Q: What does LAK give for alpha-bismuth orthotantalate?
A: The volume of the unit cell (24 atoms) is 341.8 Å³ and the volume per atom is 14.24 Å³.